{"formula": "V8TiBi7O32", "sg": "No. 1", "xc": "r2SCAN meta-GGA", "remark": "the magnetic order is undecided", "total spin moment per formula unit [μB]": 1.00}
{"formula": "Gd3O3N", "sg": "No. 162", "xc": "r2SCAN meta-GGA", "remark": "the magnetic order is undecided", "total spin moment per formula unit [μB]": 0.00}